First-principles data

1. tetragonal Mg₁₄CuYO₁₆ (P4/mmm): DFT-r2SCAN E_g (r2SCAN, no SOC) 0.82 eV
2. tetragonal Cr₂LaTlO₈ (P4/nnc): DFT-r2SCAN E_g (r2SCAN, no SOC) 2.77 eV
3. K6Na3GaP4 (P63/mmc): DFT-r2SCAN E_g (r2SCAN, no SOC) 1.48 eV
4. monoclinic BaCs₂As₂O₆ (C2/m): DFT-r2SCAN E_g (r2SCAN, no SOC) 4.29 eV
5. LiCd2GaSe4 (I-4): DFT-r2SCAN E_g (r2SCAN, no SOC) 1.83 eV
6. orthorhombic PdNa₂SeS (Cmc2₁): DFT-r2SCAN E_g (r2SCAN, no SOC) 1.04 eV
7. monoclinic C₁₀H₆F₄O₄ (P2₁/c): DFT-r2SCAN E_g (r2SCAN, no SOC) 3.15 eV
8. trigonal TiGa₂F₆ (P3̄m1): DFT-r2SCAN E_g (r2SCAN, no SOC) 0.58 eV
9. tetragonal MgCaCs₂Sb₂ (P4̄m2): DFT-r2SCAN E_g (r2SCAN, no SOC) 1.63 eV
10. tetragonal rubidium calcium chloride (I4/mcm): DFT-r2SCAN E_g (r2SCAN, no SOC) 6.12 eV
11. monoclinic AgY₂LiTe₄ (P2/m): DFT-r2SCAN E_g (r2SCAN, no SOC) 1.18 eV